formula; space group; functional; result
Bi2TiMoO8; C2; HSE06; unit cell volume (24 atoms) 313.7 Å³
V3TaS2Se4Te2; P3m1; r2SCAN+D3(BJ); unit cell volume (Z = 2) 512.6 Å³
BaMgO2; P4/mmm; MACE-MPA-0 (machine-learned potential); "cell volume 69.08 Å³; number of atoms in the cell 4; volume per atom 17.27 Å³"
Ni7Pt5; C2/m; r2SCAN; "volume of the conventional unit cell (24 atoms) 307.9 Å³; volume per atom 12.83 Å³"
BiCdO2Cl; P21/m; PBE0; "conventional cell volume 194.6 Å³; number of formula units Z 2; volume per atom 19.46 Å³"
Hf2CN; Pnnm; r2SCAN; "cell volume V 96.67 Å³; number of formula units Z 2"
Pb2ZrSnO6; Pm; r2SCAN; volume of the conventional unit cell (Z = 1) 141.7 Å³
RuRhInSb4; Pm; r2SCAN+rVV10; "volume of the conventional unit cell 315.7 Å³; number of formula units Z 2; volume per atom 22.55 Å³"
Sb4O2S2TeSe; P1; HSE06+D3; "cell volume V 240.0 Å³; number of formula units Z 1"
zinc telluride; Pa-3; r2SCAN+rVV10; cell volume (16 atoms) 414.6 Å³
HfSc2Pt2Ag3; Amm2; PBEsol; cell volume V (Z = 2) 293.7 Å³
Y2SbAs; P63/mmc; r2SCAN+rVV10; "volume of the unit cell 217.8 Å³; number of atoms in the cell 8"
calcium selenide; P63/mmc; r2SCAN+SOC; volume of the unit cell (Z = 2) 105.9 Å³
Cu3SbS4; P-43m; SevenNet-l3i5 (machine-learned potential); "volume of the conventional unit cell 170.7 Å³; number of atoms in the cell 8"
Ta2Ge; Pnma; r2SCAN; "volume of the unit cell 202.1 Å³; number of atoms in the cell 12"
LiMgCuSn; F-43m; revTPSS; "unit cell volume 259.7 Å³; number of formula units Z 4"
Ag3Sn2Si3P6; I-43m; r2SCAN+rVV10; "conventional cell volume 1113 Å³; number of atoms in the cell 56"
ordered Ba0.5Sr0.5IBr; Pmn21; r2SCAN; "conventional cell volume 431.4 Å³; number of atoms in the cell 12; volume per atom 35.95 Å³"
KIrS2; P63/mmc; r2SCAN; "conventional cell volume 160.5 Å³; number of atoms in the cell 8; volume per atom 20.07 Å³"
Sr3PbO4; Amm2; SevenNet-0 (machine-learned potential); "volume of the unit cell 289.3 Å³; number of formula units Z 2; volume per atom 18.08 Å³"
BiAlPAs; P3m1; PBEsol; "unit cell volume 109.4 Å³; number of atoms in the cell 4; volume per atom 27.34 Å³"
ZrTiGe2N5; P21/m; r2SCAN; cell volume (Z = 6) 638.3 Å³
CuAg2N; C2/m; LDA+U; "cell volume V 203.2 Å³; number of atoms in the cell 16"
HgAl3GaSb4Te; Pm; PBEsol; "unit cell volume 601.6 Å³; number of formula units Z 2"
Pd13Pt3; Amm2; r2SCAN; "unit cell volume 480.6 Å³; number of atoms in the cell 32"
Sc2GaAl2N5; R3m; r2SCAN; "unit cell volume (hexagonal axes) 291.9 Å³; number of formula units Z 3"
ScRhCoIn; F-43m; r2SCAN+rVV10; "volume of the unit cell 246.0 Å³; number of formula units Z 4"
L12 Ni3Pt; -; PBE; "cell volume 49.34 Å³; number of formula units Z 1"
CuMg14AlO16; Pmmm; r2SCAN; volume of the unit cell (Z = 1) 297.3 Å³
VNbO4; Cmmm; PBE; "unit-cell volume 133.8 Å³; number of atoms in the cell 12"
CdInTeSe; P4/mmm; PBEsol; unit cell volume (Z = 1) 102.0 Å³
Al2Ga2P2BiSb; Pmm2; vdW-DF3-opt1; volume of the unit cell (Z = 1) 201.3 Å³